Rh₃Pt (Pm3̄m) was studied in PBEsol, where its near-Fermi-level density of states (DOS, window half-width ≈ 0.2 eV) equals 1.530 states/eV per atom, its average Fermi velocity equals 4.205 10⁵ m/s, its polarization-averaged intraband plasma energy equals 9.395 eV, its orientation-averaged ρλ product equals 3.312 10⁻¹⁶ Ω m² and its total-energy difference E − E_I4/mmm equals 3.97 meV atom⁻¹. Within r2SCAN, elemental silicon (Cmcm) is found to have a Si 3p orbital occupancy per atom of 2.8 and a centroid of the occupied Si 3p PDOS (E_VBM = 0) of -2.92 eV. Within r2SCAN, V₄Mn₅Fe (P4/mmm) is found to have an ε2^inter(0.5 eV) of 74, an ε2^inter(0.75 eV) of 45, an ε2^inter(1 eV) of 30, an ε2^inter(1.25 eV) of 22, an ε2^inter(1.5 eV) of 22 and an ε2^inter(2 eV) of 17. Se on the Cl site in actinium(III) chloride (P6₃/m) (growth conditions giving the lowest defect formation energy) was studied in r2SCAN+rVV10 with HSE06 band edges (remark: further charges may be stable), where its defect formation energy at mid-gap equals 1.00 eV. Ta3Te (Pm-3n) was studied in PET-OMAD-S (machine-learned potential), where its V/N equals 18.0 A^3/atom. Within r2SCAN, MnCo₅ (Cmmm) is found to have a V/N of 11.3 A^3/atom. R-3 NiTiO3(10-11) on I41/amd NbBO4(110) was studied in r2SCAN+rVV10, where its work of interfacial separation equals 1.86 J m-2 and its shortest distance across the interface equals 1.94 Å. Within HSE06, LiSc₂TaO₆ (R3) (+2.25% equibiaxial strain in (0001)) is found to have a frequency of the lowest Γ-point optical mode (negative values denote imaginary frequencies) of 150.2 cm^-1. Si on the Ga site in strontium gallate (P2₁/c) (4e site at (0.26, 0.61, 0.93), most favorable growth conditions for the defect) was studied in r2SCAN with HSE06 band edges (remark: further charges may be stable), where its defect formation energy ΔHD,q (q = +1, EF = EV) equals -2.90 eV and its defect formation energy ΔHD,q (q = -1, EF = EV) equals 6.22 eV. Within r2SCAN+U and HSE06, MgFeTi₄O₁₀ (Amm2) is found to have a total (electronic + ionic) dielectric constant of 21.8. Within HSE06, In₃TeSe₃ (R3̄) is found to have a computed energy gap of 0.00 eV. MgCu2SiSSe3 (Cm) (Cm order with 50% unlike pairs) was studied in PBEsol, where its V/N equals 20.7 A^3/atom. The (110) surface plane of Ca₃Ga₂Si₃O₁₂ garnet (terminated by a half-occupied layer of Ga₂O₂, with O, 2 O, CaSi, 2 O, CaSi, 2 O, CaSi, 2 O, O, Ga₂O₂ and O beneath, from the bulk band edges) was studied in r2SCAN, where its surface electron affinity χ equals 1.98 eV. Within r2SCAN, LiNpVO₆ (P1̄) is found to have a me* at 4° from b of 3.0 m_e, an electron effective mass along an axis tilted 11 degrees from [101] of 8.1 m_e and a me* at 25° from the (100) plane normal of 20 m_e. Within r2SCAN+rVV10, monolayer α-In2Se3 (octahedral In down) on TaS2 is found to have a work per unit area to rigidly separate the interface of 0.252 J m-2, an interlayer distance of 3.33 Å, a contact work function of 6.13 eV and a sheet-induced vacuum level shift of -1.46 eV. The neutral Hg vacancy (5-fold site) in Hg₂OCl (C2/c) (32-atom host supercell, chemical potentials taken from the elemental phases) was studied in r2SCAN+D3(BJ), where its ΔEf equals 2.67 eV. Within r2SCAN+rVV10, a-Ge₂₉As₂₁Te₄₂Se₈ (remark: a learned potential made the glass) is found to have a harmonic lattice specific heat CV at 500 K of 0.254 J/g·K and a harmonic lattice specific heat CV at 600 K of 0.255 J/g·K. In the lab, NiPSe3 (C2/m) shows an optical gap of 1.2 eV. Within r2SCAN+rVV10, nickel phosphorus triselenide (R3̄) is found to have a computed smallest direct gap of 1.35 eV. KSr2NpCl8 (Pmmm) was studied in r2SCAN+rVV10, where its magnetic moment equals 0.33 μB/atom. Al₅P₂As₃ (I4̄m2) (-1% equibiaxial strain in (110)) was studied in LDA, where its V/N equals 21.1 A^3/atom. LiHgCl₃ (Cmc2₁) was studied in r2SCAN+rVV10, where its electron effective mass equals 0.52 m_e. The (213̄1) surface plane of Gd₂Fe₁₇C₃ (R3̄m) was studied in r2SCAN, where its surface energy per unit area equals 2.30 J m-2. Mg6Ni16Ge7 (Fm-3m) was studied in r2SCAN, where its shear modulus equals 66 GPa and its E equals 172 GPa. Pb₃Bi(PO₄)₃ (Cc) was studied in HSE06, where its V/N equals 15.2 A^3/atom.